Simulation summary

Tl2GeCl6 [Fm-3m, No. 225] / GGA-PBEsol / refractive index by PBEsol's electronic permittivity: 2.06 / lowest phonon that joins the band edges: 2.9 meV